PET-OMAD-S (machine-learned potential) predicts that tetragonal LaPd2Sb2 [No. 129] has a volume of the conventional unit cell (Z = 2) of 222.7 Å³ and a volume per atom of 22.27 Å³. r2SCAN+rVV10 predicts that monoclinic Ag6BiO8(CO3) [No. 9] has a volume of the conventional unit cell (Z = 4) of 983.4 Å³. r2SCAN+rVV10 predicts that tetragonal Tm3Sb [No. 86] has a volume of the conventional unit cell (Z = 8) of 887.4 Å³ and a volume per atom of 27.73 Å³. r²SCAN predicts that orthorhombic IrC2 [No. 71] has a volume of the conventional unit cell (Z = 2) of 60.46 Å³ and a volume per atom of 10.08 Å³. r²SCAN predicts that rhombohedral Sr2Sc [No. 166] has a volume of the conventional unit cell (hexagonal axes) of 380.4 Å³ and a number of formula units Z of 3. r2SCAN+U predicts that AgCu3Ni4O12 [Im-3] has a volume of the conventional unit cell (40 atoms) of 371.2 Å³. r2SCAN+U gives trigonal NaCaMoF6 [No. 163] a volume of the conventional unit cell (18 atoms) of 260.8 Å³. PBEsol gives rhombohedral Cs3NbSe3Te [No. 160] a volume of the conventional unit cell (hexagonal axes, Z = 3) of 954.6 Å³.